First-principles data

DFT (r2SCAN) run on Zn4Te3Se in #121 finished: magnetic moment = 0.00 μB/formula unit
r2SCAN+rVV10 run on Mn2PN3 in #1 finished: magnetic moment = 0.00 μB/formula unit
DFT (PBEsol) run on BaReF6 in #166 finished: magnetic moment = 3.00 μB per formula unit
DFT (r2SCAN) run on K2NiAs2 in #63 finished: total magnetic moment per formula unit = 0.00 μB
DFT (r2SCAN) run on Fe2Si in #164 (remark: other calculations of this phase find no net moment) finished: total spin moment = 2.02 μB per formula unit
DFT (r2SCAN) run on La6PdAu2N in #14 finished: total spin moment = 0.48 μB per formula unit
r2SCAN+rVV10 run on KSr2Ni5Ge5 in #38 finished: net magnetic moment = 0.00 μB/formula unit
DFT-LDA run on MoCo4Pt in F-43m finished: M_tot = 2.19 μB per formula unit
DFT (r2SCAN) run on RbInGeCl6 in #4 finished: M_tot per f.u. = 0.00 Bohr magnetons
DFT (r2SCAN) run on Li7Ir3Ga2 in #164 finished: total magnetic moment = 0.00 μB/formula unit
hybrid DFT (HSE06) run on In5Ta5O4(CN2)F20 in #8 finished: M_tot per f.u. = 0.00 Bohr magnetons
DFT (r2SCAN) run on Li5PSe in #123 finished: net moment per formula unit = 0.00 μB